crystal	symmetry	theory	electron effective mass m* [m0]
ScGeIO₆	P312	HISS	0.68
palmierite-type strontium orthovanadate	-	r²SCAN-L	2.20